Simulation summary

ScPt2Au [#123] by DFT (r2SCAN) => plasma frequency 2.55 eV, rms Fermi velocity 7.30 ×10⁵ m/s, resistivity times mean free path 61.3 ×10⁻¹⁶ Ω m², lowest plasma frequency 2.51 eV, highest plasma frequency 2.61 eV, resistivity times mean free path along best axis 58.2 ×10⁻¹⁶ Ω m²
Ba6O5F [#12] by DFT (r2SCAN) => plasma frequency 2.87 eV, rms Fermi velocity 6.01 ×10⁵ m/s, resistivity times mean free path 36.6 ×10⁻¹⁶ Ω m², lowest plasma frequency 2.69 eV, highest plasma frequency 3.07 eV, resistivity times mean free path along best axis 32.6 ×10⁻¹⁶ Ω m²
Sc2InS4 [#227] by DFT (r2SCAN) => plasma frequency 2.46 eV, rms Fermi velocity 3.43 ×10⁵ m/s, resistivity times mean free path 29.7 ×10⁻¹⁶ Ω m²
Mg6IrZn12 [R-3] by DFT (r2SCAN) => plasma frequency 5.01 eV, rms Fermi velocity 7.33 ×10⁵ m/s, resistivity times mean free path 15.6 ×10⁻¹⁶ Ω m², lowest plasma frequency 4.43 eV, highest plasma frequency 5.27 eV, resistivity times mean free path along best axis 14.4 ×10⁻¹⁶ Ω m²
ZrNi6Zn5 [#10] by DFT (r2SCAN) => plasma frequency 3.59 eV, rms Fermi velocity 3.80 ×10⁵ m/s, resistivity times mean free path 16.4 ×10⁻¹⁶ Ω m², lowest plasma frequency 2.50 eV, highest plasma frequency 4.71 eV, resistivity times mean free path along best axis 10.4 ×10⁻¹⁶ Ω m²
LaNi2SbP [#129] by DFT (r2SCAN) => plasma frequency 3.38 eV, rms Fermi velocity 4.58 ×10⁵ m/s, resistivity times mean free path 20.6 ×10⁻¹⁶ Ω m², lowest plasma frequency 2.25 eV, highest plasma frequency 3.83 eV, resistivity times mean free path along best axis 16.0 ×10⁻¹⁶ Ω m²
Y6GeSi2Te3 [C2/m] by r²SCAN+rVV10 => plasma frequency 1.90 eV, rms Fermi velocity 5.78 ×10⁵ m/s, resistivity times mean free path 81.4 ×10⁻¹⁶ Ω m², lowest plasma frequency 1.76 eV, highest plasma frequency 2.00 eV, resistivity times mean free path along best axis 76.4 ×10⁻¹⁶ Ω m²
Ca2YAl9 [#166] by DFT (r2SCAN) => plasma frequency 3.98 eV, rms Fermi velocity 5.24 ×10⁵ m/s, resistivity times mean free path 18.0 ×10⁻¹⁶ Ω m², lowest plasma frequency 3.67 eV, highest plasma frequency 4.13 eV, resistivity times mean free path along best axis 16.9 ×10⁻¹⁶ Ω m²
HoFeSi [#129] by DFT (r2SCAN) => plasma frequency 2.77 eV, rms Fermi velocity 4.06 ×10⁵ m/s, resistivity times mean free path 27.4 ×10⁻¹⁶ Ω m², lowest plasma frequency 1.77 eV, highest plasma frequency 3.15 eV, resistivity times mean free path along best axis 21.5 ×10⁻¹⁶ Ω m²
Sr2Cu3Ga [#69] by DFT (r2SCAN) => plasma frequency 3.81 eV, rms Fermi velocity 4.46 ×10⁵ m/s, resistivity times mean free path 18.0 ×10⁻¹⁶ Ω m², lowest plasma frequency 2.10 eV, highest plasma frequency 4.50 eV, resistivity times mean free path along best axis 13.2 ×10⁻¹⁶ Ω m²
Ba4SrInGa5 [#187] by DFT (r2SCAN) => plasma frequency 2.38 eV, rms Fermi velocity 3.74 ×10⁵ m/s, resistivity times mean free path 36.2 ×10⁻¹⁶ Ω m², lowest plasma frequency 2.04 eV, highest plasma frequency 2.53 eV, resistivity times mean free path along best axis 30.8 ×10⁻¹⁶ Ω m²
Hf4NiCuAs2 [#6] by DFT (r2SCAN) => plasma frequency 3.24 eV, rms Fermi velocity 3.51 ×10⁵ m/s, resistivity times mean free path 17.6 ×10⁻¹⁶ Ω m², lowest plasma frequency 1.95 eV, highest plasma frequency 4.70 eV, resistivity times mean free path along best axis 8.75 ×10⁻¹⁶ Ω m²
Ni2Pd3Cu4 [#12] by DFT (r2SCAN) => plasma frequency 3.87 eV, rms Fermi velocity 3.43 ×10⁵ m/s, resistivity times mean free path 13.3 ×10⁻¹⁶ Ω m², lowest plasma frequency 3.42 eV, highest plasma frequency 4.51 eV, resistivity times mean free path along best axis 10.8 ×10⁻¹⁶ Ω m²
SrPdAl3 [#62] by DFT (r2SCAN) => plasma frequency 3.55 eV, rms Fermi velocity 5.40 ×10⁵ m/s, resistivity times mean free path 22.7 ×10⁻¹⁶ Ω m², lowest plasma frequency 2.69 eV, highest plasma frequency 4.54 eV, resistivity times mean free path along best axis 14.9 ×10⁻¹⁶ Ω m²
LaTi4N6 [#63] by DFT (r2SCAN) => plasma frequency 2.50 eV, rms Fermi velocity 3.35 ×10⁵ m/s, resistivity times mean free path 31.2 ×10⁻¹⁶ Ω m², lowest plasma frequency 1.42 eV, highest plasma frequency 3.73 eV, resistivity times mean free path along best axis 15.8 ×10⁻¹⁶ Ω m²
ScZr [#62] by DFT (r2SCAN) => plasma frequency 2.69 eV, rms Fermi velocity 2.51 ×10⁵ m/s, resistivity times mean free path 18.9 ×10⁻¹⁶ Ω m², lowest plasma frequency 2.13 eV, highest plasma frequency 3.23 eV, resistivity times mean free path along best axis 13.8 ×10⁻¹⁶ Ω m²